Computed values

At the r2SCAN meta-GGA level, La2Pd4Zn3Al (P-4m2, no. 115) shows an optical absorption per unit volume of a small spherical particle in water between 400 and 700 nm of 26 μm²/μm³ and an optical absorption per unit volume of a small spherical particle in water between 700 and 1350 nm of 4.9 μm²/μm³.